Simulation summary

[r²SCAN] CaMgIn₂ in Pnma: absorption of a small sphere in water (400 to 700 nm) = 11 μm²/μm³, absorption of a small sphere in water (700 to 1350 nm) = 2.9 μm²/μm³
[HSE06 with spin–orbit coupling] BiTe₂ in C2/m, n-type carriers: Seebeck coefficient at 900 K (doping 1e+18 per cm³) = -8 μV/K, Seebeck coefficient at 900 K (doping 1e+19 per cm³) = -76 μV/K, Seebeck coefficient at 900 K (doping 1e+20 per cm³) = -171 μV/K, Seebeck coefficient at 900 K (doping 1e+21 per cm³) = -65 μV/K
[r²SCAN] Ru4AuAl5 in P4/mmm: calculated band gap = 0.00 eV
[r2SCAN+rVV10 with HSE06 band edges] Imma Zn₂SnO₄ (100) [spinel (110)] covered by F4̄3m AlSb (110): valence offset (film less substrate) = 2.34 eV, conduction offset (film less substrate) = 1.08 eV
[r²SCAN] Y₂Mg in Cmcm: plasma frequency = 2.61 eV, rms Fermi velocity = 2.75 ×10⁵ m/s, resistivity times mean free path = 21.2 ×10⁻¹⁶ Ω m², lowest plasma frequency = 2.48 eV, highest plasma frequency = 2.86 eV, resistivity times mean free path along best axis = 17.2 ×10⁻¹⁶ Ω m²
[r2SCAN+U+rVV10] KMn₅Br₁₂ in C2/m: plasma frequency = 0.34 eV, rms Fermi velocity = 0.68 ×10⁵ m/s, resistivity times mean free path = 385 ×10⁻¹⁶ Ω m², lowest plasma frequency = 0.12 eV, highest plasma frequency = 0.41 eV, resistivity times mean free path along best axis = 269 ×10⁻¹⁶ Ω m²
[r2SCAN+rVV10] In2CrTe6 in P1: calculated least direct gap = 0.57 eV
[r2SCAN shifted to the HSE06 gap] KCaAlF₆ in Imma: refractive index at 589 nm (along a) = 1.39, refractive index at 589 nm (along b) = 1.40, refractive index at 589 nm (along c) = 1.39